monoclinic silver zirconium fluoride (Ag2ZrF6) (P21/c, monoclinic) was studied in r2SCAN meta-GGA, where its formation energy from the elements equals -2.72 eV per atom. Sc2Zr2C2NHF (R3m) was studied in r2SCAN meta-GGA, where its formation energy from the elements equals -1.63 eV per atom.